Computed values

Crystal  Symmetry  Functional  Remark  Result
tetragonal Mn2CuIn3  P4/mmm, No. 123  r²SCAN  -  volume of the conventional unit cell 107.5 Å³; number of formula units Z 1
TmSb  Fm-3m  TM  -  unit-cell volume 231.6 Å³; number of formula units Z 4
Cu2Cd Laves phase  P63/mmc, No. 194  PBE  -  volume of the conventional unit cell (Z = 4) 179.5 Å³
wurtzite MgS  P63mc  PET-OMAD-S (machine-learned potential)  -  unit cell volume (Z = 2) 90.15 Å³
tetragonal RaHgTe2  I4/mcm, No. 140  r²SCAN+rVV10  -  unit cell volume 640.6 Å³; number of atoms in the cell 16
monoclinic RuNi2Cu3  Pm, No. 6  MACE-MPA-0 (machine-learned potential)  -  cell volume (Z = 1) 72.18 Å³; volume per atom 12.03 Å³
orthorhombic YAg  Cmcm, No. 63  r²SCAN  -  volume of the conventional unit cell 197.0 Å³; number of atoms in the cell 8; volume per atom 24.63 Å³
triclinic PN2Cl5  P1, No. 1  rVV10  -  unit cell volume (8 atoms) 204.5 Å³
tetragonal YNi2Si2  I4/mmm, No. 139  MACE-MPA-0 (machine-learned potential)  -  volume of the conventional unit cell (10 atoms) 152.2 Å³
rhombohedral ZnS2O6F2  R-3, No. 148  r²SCAN  -  volume of the conventional unit cell (hexagonal axes) 457.7 Å³; number of formula units Z 3; volume per atom 13.87 Å³
tetragonal In4LaCd  P4/mmm, No. 123  OFR2  -  conventional cell volume (Z = 1) 155.4 Å³; volume per atom 25.90 Å³
tetragonal In3P2As  I-4m2, No. 119  MACE-MPA-0 (machine-learned potential)  -  unit cell volume 331.4 Å³; number of formula units Z 2
tetragonal Nb4O5  I-4m2, No. 119  r²SCAN  -  volume of the conventional unit cell 443.2 Å³; number of formula units Z 4; volume per atom 12.31 Å³
GaInBN3  P3m1  r²SCAN  -  cell volume (6 atoms) 65.44 Å³
trigonal Ti4Ta5Ru9  P-3m1, No. 164  PBE  -  conventional cell volume (18 atoms) 277.2 Å³
double perovskite Y2CoMnO6  -  r²SCAN  -  unit cell volume 217.6 Å³; number of atoms in the cell 20; volume per atom 10.88 Å³
monoclinic MgIn2F8  C2/m, No. 12  r²SCAN+rVV10  -  volume of the unit cell (Z = 2) 266.2 Å³; volume per atom 12.10 Å³
orthorhombic GaAl4As4Sb  Imm2, No. 44  GFN1-xTB (tight binding)  -  cell volume V (20 atoms) 457.2 Å³
orthorhombic Pt5NiGe3Si  Amm2, No. 38  MACE-MPA-0 (machine-learned potential)  -  conventional cell volume 313.3 Å³; number of formula units Z 2
tetragonal LiYTe2  I-42d, No. 122  HSEsol  -  cell volume V 573.8 Å³; number of atoms in the cell 16
AgAuN2O6  P2  HSE06  -  volume of the conventional unit cell 148.2 Å³; number of formula units Z 1
monoclinic Ni3GaAs3  Pm, No. 6  r²SCAN+rVV10  -  unit cell volume (Z = 10) 1059 Å³
rhombohedral NiTi3V2(PO4)6  R3, No. 146  r²SCAN+U  -  cell volume (hexagonal axes) 1310 Å³; number of formula units Z 3
cubic Mg4SnSiO8  F-43m, No. 216  r²SCAN  -  unit cell volume 579.7 Å³; number of atoms in the cell 56
monoclinic Rb3Ni2Cl9  P2/c, No. 13  r²SCAN  -  conventional cell volume 1495 Å³; number of formula units Z 4
tetragonal Cs2MgF4  I4/mmm, No. 139  r²SCAN  -  unit cell volume (Z = 2) 257.5 Å³
monoclinic Cs2ThAu2Se4  C2/m, No. 12  PET-MAD-S 1.6 (machine-learned potential)  -  cell volume V 601.0 Å³; number of formula units Z 2
MgTiAuPt  F-43m  PBEsol  -  cell volume 257.6 Å³; number of atoms in the cell 16
triclinic Ta2Bi2O  P1, No. 1  r²SCAN+rVV10  -  volume of the conventional unit cell (80 atoms) 1854 Å³; volume per atom 23.17 Å³
monoclinic BiVO2(SeO3)2  P21/c, No. 14  B3LYP  it relaxed far from the starting structure  volume of the conventional unit cell 1561 Å³; number of formula units Z 8; volume per atom 16.26 Å³
tetragonal BaZn2GeSn  I4mm, No. 107  LDA  -  cell volume 221.7 Å³; number of formula units Z 2
orthorhombic Sc2HfO5  Pnma, No. 62  HSE06  -  conventional cell volume (32 atoms) 387.8 Å³